Calculated properties

At the DFT-r2SCAN level, a small hole polaron in orthorhombic Ag2 Br1 N1 O3 (#62) (remark: By its imaginary polar vibration the perfect crystal would distort at 0 K, and these numbers are for the undistorted form) shows a polaron binding energy of 0.49 eV, an Et − Ev of 1.41 eV, an energy cost of the lattice distortion of 0.92 eV and a hopping barrier of 0.22 eV.
At the r2SCAN+rVV10 level, electron self-trapping in monoclinic Ag2 Hg1 S1 Sn1 Te3 (#8) (remark: no self-trapped carrier was found) shows a polaron binding energy of 0.00 eV.
According to DFT-r2SCAN, electron self-trapping in rhombohedral O2 Rb1 Tm1 (#166) (remark: no self-trapped carrier was found) has a polaron binding energy of 0.00 eV.
At the r2SCAN+rVV10 level, a self-trapped electron in InS (R3m) (remark: no self-trapped carrier was found) shows a polaron binding energy of 0.00 eV.
At the DFT-r2SCAN level, a small hole polaron in monoclinic silicon(IV) oxide (SiO2) (#9) shows a polaron binding energy of 0.68 eV, an Et − Ev of 2.04 eV and an energy cost of the lattice distortion of 1.36 eV.
At the DFT-r2SCAN level, a self-trapped electron in MgHgZn2S4 (I-42m) (remark: no self-trapped carrier was found) shows a polaron binding energy of 0.00 eV.
According to DFT-r2SCAN, electron self-trapping in trigonal Mg2 O3 Zn1 (#164) (remark: no self-trapped carrier was found) has a polaron binding energy of 0.00 eV.
According to DFT-r2SCAN, a self-trapped electron in AgBO2 (Cc) (remark: no self-trapped carrier was found) has a polaron binding energy of 0.00 eV.
According to DFT-r2SCAN, electron self-trapping in tetragonal thorium oxide selenide (ThOSe) (#129) (remark: no self-trapped carrier was found) has a polaron binding energy of 0.00 eV.
At the DFT-r2SCAN level, electron self-trapping in high-temperature La2WO6 shows a polaron binding energy of 0.62 eV, an energy level below the conduction band minimum of 1.60 eV, an energy cost of the lattice distortion of 0.98 eV and a hopping barrier of 0.24 eV.